Computed values

With DFT-r2SCAN, we obtain for CsNdNb2O7 (space group Pmc21) a per-atom electron population of the occupied O(2p) states of 4.9 and an O 2p-band center vs. VBM (occupied states) of -1.94 eV. Calculations on monoclinic Ba₃BiP (space group P2₁/c) with r2SCAN+rVV10 yield a per-atom electron population of the occupied Ba(5p) states of 6.0, a Ba 5p-band center vs. VBM (occupied states) of -13.40 eV, a per-atom electron population of the occupied Bi(6s) states of 1.8, a Bi 6s-band center vs. VBM (occupied states) of -9.44 eV, a per-atom electron population of the occupied Bi(6p) states of 4.9 and a Bi 6p-band center vs. VBM (occupied states) of -0.94 eV.